formula  symmetry  theory  result
SmInS₃  Pnma  HSE06+D3  cell volume 421.2 Å³; number of atoms in the cell 20
Sc₈MgZn₃Ga₄  Pm3̄m  PET-OMat-S (machine-learned potential)  cell volume 307.0 Å³; number of formula units Z 1
K₂NaBF₆  Fm3̄m  r2SCAN  cell volume 472.8 Å³; number of formula units Z 4
Co₃Cu₂  P3m1  MEAM (force field)  cell volume (Z = 2) 114.4 Å³
BaSrTe₄O₁₂  Amm2  r2SCAN  cell volume 518.8 Å³; number of atoms in the cell 36; volume per atom 14.41 Å³
calcium disilicide  P4₃32  r2SCAN  cell volume 257.0 Å³; number of formula units Z 4; volume per atom 21.41 Å³
scandium(III) molybdate  Pbcn  r2SCAN  cell volume (Z = 4) 1236 Å³; volume per atom 18.17 Å³
Ba₆RhAs₂Br₃  C2/m  r²SCAN+rVV10  cell volume (Z = 2) 880.6 Å³